r2SCAN meta-GGA gives hexagonal gadolinium indate a percent expansion of the a axis for 1% volume expansion of 0.37 and a linear strain along c (%) per 1% increase in volume of 0.26. r2SCAN meta-GGA gives tetragonal CaZn3In in No. 107 ((100)-plane biaxial strain: -2%) a cell parameter a of 4.297 Å, a c-axis lattice parameter of 11.03 Å, a crystal density of 5.731 g/cm3, an average nearest-neighbor distance of 2.666 Å, a minimum distance from Zn to its nearest neighbors of 2.499 Å and a longest Zn bond length in the first coordination shell of 3.105 Å. r2SCAN meta-GGA predicts that Pb5Mg2Se2Te5 in R3m has a formation energy from the elements of -0.68 eV per atom. r2SCAN meta-GGA gives BaCu(SeO3)2 in C2/c a d_NN(Se–O) of 1.68 Å, a d_NN(Cu–O) of 1.91 Å and a d_NN(Ba–O) of 2.73 Å. r2SCAN meta-GGA gives wolframite-type gallium orthotantalate in No. 13 ((010)-plane biaxial strain: -1%) (remark: doubtful) a hole conductivity effective mass (directional harmonic mean) of 1.314 m_e. r2SCAN meta-GGA gives monoclinic Ga2Si2O7 in No. 15 an electronic contribution to the dielectric constant from r2SCAN of 2.99. r2SCAN+rVV10 gives tetragonal Tl2ZnGeSe4 in No. 121 a density of states effective mass for electrons of 0.40 m_e, a 300 K effective density of conduction-band states N_C of 6.3e+18 cm^-3, an energy separation to the next conduction band of 1.31 eV, an effective mass of holes of 0.60 m_e, a hole density-of-states effective mass of 1.2 m_e and a N_v at 300 K of 3.1e+19 cm^-3. HSE06 hybrid DFT gives neutral antisite antimony on the silver sublattice in monoclinic Cs3KAg2Sb2 in No. 6 (32-atom supercell) a calculated width of the largest electronic gap close to E_F of 1.226 eV and a calculated occupied-unoccupied gap of 1.226 eV. r2SCAN meta-GGA predicts that tetragonal Zr4NiGe in No. 124 has a formation energy from the elements of -0.51 eV per atom. HSE06 hybrid DFT predicts that nitrogen at the tellurium position in monoclinic Cu2HfTe2Se in No. 12 (atomic position 4i: 0.42, 0, 0.63) has an acceptor ionization energy (0/-1) of 0.02 eV and a (0/-1) level's depth below the conduction band minimum of 0.86 eV. r2SCAN meta-GGA gives the AlGaN2 (10-10)/VPt2 interface an interfacial energy of 1.99 J m-2. r2SCAN meta-GGA predicts that tetragonal V2MnPd9 in No. 123 has a d_NN(V–Pd) of 2.68 Å, a d_NN(Mn–Pd) of 2.73 Å and a shortest Pd–Pd distance of 2.73 Å. r2SCAN meta-GGA gives tetragonal NaAuO in No. 139 a d_NN(Au–O) of 2.04 Å and a d_NN(Na–O) of 2.35 Å. HSE06 + spin-orbit coupling gives CuGeAsS in R3m an undoped electrical conductivity over relaxation time along the a axis at 300 K of 0.0010 ×10¹⁸ per Ω m s, an undoped electrical conductivity over relaxation time along the a axis at 600 K of 0.13 ×10¹⁸ per Ω m s, an undoped electrical conductivity over relaxation time along the a axis at 900 K of 0.88 ×10¹⁸ per Ω m s, a conductivity-to-relaxation-time ratio (undoped, c direction, 300 K) of 0.00039 ×10¹⁸ per Ω m s, a conductivity-to-relaxation-time ratio (undoped, c direction, 600 K) of 0.055 ×10¹⁸ per Ω m s and a conductivity-to-relaxation-time ratio (undoped, c direction, 900 K) of 0.42 ×10¹⁸ per Ω m s. r2SCAN meta-GGA gives orthorhombic ZrIrGa4 in No. 63 an electronic DOS at the Fermi energy of 0.32 per eV per atom. r2SCAN meta-GGA gives Zr3Pt4Si4 in Immm an unscreened intraband plasma energy of 1.74 eV, an unscreened plasma energy (minimum over polarisation directions) of 1.46 eV, a lowest volume plasmon energy E_p of 19.45 eV, an absorptance averaged over the solar spectrum in the opaque limit of 50 %, a visible light transmittance of a 10 nm film of 25 % and an energy width ΔE of the hyperbolic window of 0.00 eV. r2SCAN+U gives rhombohedral Ba4NdMn3O12 in No. 166 a mean net atomic charge of Ba from Bader analysis of 1.61 e, a mean net atomic charge of Nd from Bader analysis of 2.17 e, a mean net atomic charge of Mn from Bader analysis of 1.97 e and a mean net atomic charge of O from Bader analysis of -1.21 e. r2SCAN+rVV10 gives rhombohedral strontium orthoborate in No. 167 a crystal density of 4.33 g/cm3, a ΔE vs. competing phases of -86 meV/atom and a cohesive energy of 6.35 eV per atom. HSE06 hybrid DFT gives rhombohedral Ba2AsI in No. 166 a calculated energy gap of 1.90 eV. r2SCAN+rVV10 shifted to the HSE06 gap gives rhombohedral PrHBrCl in No. 160 (remark: 4f levels left out) an optical absorption edge at 1 μm⁻¹ (direct transitions only) of 4.95 eV, a calculated offset of the absorption onset above the band gap of 0.00 eV, an optical absorption edge at 10 μm⁻¹ (direct transitions only) of 5.05 eV, an absorption coefficient at 589 nm from direct transitions of 0.00 per μm and an ideal PCE at 0.5 μm absorber thickness (direct transitions only) of 0.0 %. r2SCAN+U predicts that monoclinic CuNiFe4O8 in No. 12 has an absolute difference between majority- and minority-spin VBM energies of 0.13 eV and an opposite-spin CBM relative to the overall CBM of 0.65 eV. r2SCAN meta-GGA predicts that tetragonal Ba2MoO5 in No. 107 has a frequency of the most intense Raman mode of 332 cm^-1, an area percentage of the strongest Raman peak of 28, a Raman efficiency dS/dΩ of the most intense line of 230 ×10⁻⁹ per cm per sr, a differential Raman cross section per unit volume summed over all lines of 820 ×10⁻⁹ per cm per sr and an orientationally averaged clamped-ion permittivity of 3.43. r2SCAN meta-GGA gives rhombohedral AuSbAs2 in No. 160 an electronic DOS at the Fermi energy of 0.40 per eV per atom. Boltzmann equation in r2SCAN+rVV10 predicts that ZnGaSnAs3 in P21 has a relative coherence contribution to the lattice thermal conductivity at 300 K (BTE, r2SCAN) of 2.00 %, a lattice thermal conductivity anisotropy ratio κ_max/κ_min at 300 K (BTE, r2SCAN) of 1.09, a 300 K lattice thermal conductivity (LTC) in the lowest-κ direction from r2SCAN Boltzmann transport calculations of 15.63 W/(m·K), a mean relative spectral width of the phonon modes at 300 K from Boltzmann transport theory at the r²SCAN level of 0.90 % and an isotropically averaged lattice contribution to the thermal conductivity at 300 K (vdW-corrected r2SCAN) of 16.5 W/(m·K). HSE06 hybrid DFT gives holes trapped by the film itself in glassy HfSiO4 (⟨…⟩ over sites) (remark: this method missed its lab check; a learned potential made the glass) a vertical trap level above the valence band edge for q = +2 → +1 of 5.25 eV, an E_C − E_t, vertical transition +2 → +1 of 0.69 eV, a vertical trap level above the valence band edge for q = +1 → 0 of 2.66 eV and an E_C − E_t, vertical transition +1 → 0 of 3.28 eV. r2SCAN+U predicts that Ca2MnV2O8·2H2O in P-1 has an energy above the hull (EAH) of 0.0 meV/atom and a crystal density of 3.22 g/cm3. r2SCAN meta-GGA gives tetragonal ordered Hf0.5Zr0.5Au in No. 99 a bulk modulus B_0 of 145 GPa. r2SCAN meta-GGA predicts that a neutral S vacancy in Cu2CdSiS4 in Pmn21 (site 2a at 0 0.71 0.34, S-rich) has a formation energy before geometry optimization of 3.79 eV and a variation of the total magnetic moment of 0.0 μ_B. r2SCAN meta-GGA gives rhombohedral Sr2Rh3Ir in No. 166 a μ_0M_s of 0.088 T and a spin polarization of the density of states at the Fermi level of -19 %. r2SCAN meta-GGA gives tetragonal Mn5B2Ga in No. 140 a net spin moment of 1.15 μB/atom. r2SCAN meta-GGA gives rhombohedral Hf4CN3 in No. 166 a density of states at the Fermi level with spin-orbit coupling of 0.26 per eV per atom and a cohesive energy per atom with spin-orbit coupling (SOC) of 7.47 eV per atom. r2SCAN meta-GGA gives the (111) surface of ScGe in Cmcm (ending in Ge over Sc) a work function Φ of 4.15 eV.